{"compound": "yttrium heptatantalate", "space_group": "P-6c2", "method": "DD-RSH-CAM with spin-orbit coupling", "calculated band gap [eV]": 5.71}
{"compound": "MnZnBaTe3", "space_group": "Cmcm", "method": "r²SCAN+rVV10", "sizes of spin moments (with spin-orbit coupling, Mn) [μB]": 4.52}
{"compound": "PdCu3Br8", "space_group": "C2/m", "method": "r²SCAN+rVV10", "energy above hull [meV/atom]": 9, "cohesive energy [eV/atom]": 2.80, "density [g/cm³]": 5.04}
{"compound": "AlNiNd3S7", "space_group": "P6_3", "method": "r²SCAN", "electrons per atom (filled shells, Nd 5d)": 1.8, "electrons per atom (filled shells, Ni 3d)": 8.5, "band centre from the valence band top (filled shells, Ni 3d) [eV]": -2.18, "electrons per atom (filled shells, Al 3p)": 1.6, "electrons per atom (filled shells, S 3p)": 4.8, "band centre from the valence band top (filled shells, S 3p) [eV]": -2.30}